DFT results

Within r2SCAN+rVV10, Sc₃Zr₅N₈ in No. 166 is found to have a theoretical density of 6.22 g cm⁻³, an energy relative to competing phases of 8 meV per atom, a cohesive energy of 7.20 eV atom⁻¹ and a density of states at the Fermi level of 0.24 per eV per atom.
FrLaS₂ in No. 166 was studied in r2SCAN+rVV10, where its mean Bader basin volume V_Bader of Fr equals 41.4 Å³, its mean Bader basin volume V_Bader of La equals 21.7 Å³ and its mean Bader basin volume V_Bader of S equals 34.7 Å³.
RbLa(NH₂)₄ in No. 15 was studied in r²SCAN, where its La quadrupolar coupling constant CQ (absolute value) equals 20.4 MHz and its max. NQR freq. (La) equals 3.92 MHz.
roaldite (tetrairon mononitride) was studied in r2SCAN+SOC, where its orbital moment of N for a-axis magnetisation equals 0.002 Bohr magnetons.